Calculated properties

r²SCAN predicts that D022 vanadium trialuminide (biaxially strained by +3% in the (001) plane, cell otherwise fixed) has a mean distance to the nearest neighbour of 2.727 Å, a shortest distance from V to its first shell of neighbours of 2.727 Å and a longest distance from V to its first shell of neighbours of 2.822 Å.
PBEsol gives zincblende gallium phosphide in #216 (biaxially strained by +2.4% in the (001) plane, cell otherwise fixed) a mean distance to the nearest neighbour of 2.393 Å, a shortest distance from Ga to its first shell of neighbours of 2.393 Å and a longest distance from Ga to its first shell of neighbours of 2.393 Å.
PBEsol gives gallium borate (GaBO$_3$) in #167 (constrained to the LuBO$_3$ lattice) a mean distance to the nearest neighbour of 1.578 Å and a mean distance from the Ga site to its 6 nearest neighbours of 2.213 Å.
PBEsol gives the (11-20) surface of Cd2ZnSeTe2 in P3m1 (4.4 Å film) a mean distance to the nearest neighbour of 2.573 Å, a distance between the film's outermost nuclei of 2.993 Å and a shortest distance between two atoms of 2.557 Å.
r²SCAN gives Au2S in Pn-3m (+2% biaxial strain in the (001) plane, other dimensions held) a mean distance to the nearest neighbour of 2.315 Å, a shortest distance from Au to its first shell of neighbours of 2.315 Å and a longest distance from Au to its first shell of neighbours of 2.315 Å.
PBE+D3(BJ) gives a two-dimensional crystal of bismuth telluride (Bi$_2$Te$_3$) in #166 (3L) a mean distance to the nearest neighbour of 3.095 Å, a height between the outermost atoms of 27.82 Å and a mean spacing of the layers of 10.14 Å.
PBEsol predicts that alpha-boron (biaxially strained by -2.4% in the (10$\bar{1}$0) plane, cell otherwise fixed) has a mean distance to the nearest neighbour of 1.694 Å, a shortest distance from B to its first shell of neighbours of 1.630 Å and a longest distance from B to its first shell of neighbours of 1.973 Å.
r2SCAN+D3(BJ) gives a two-dimensional crystal of MoPI in #186 (3L) a mean distance to the nearest neighbour of 2.556 Å, a height between the outermost atoms of 16.12 Å and a mean spacing of the layers of 6.329 Å.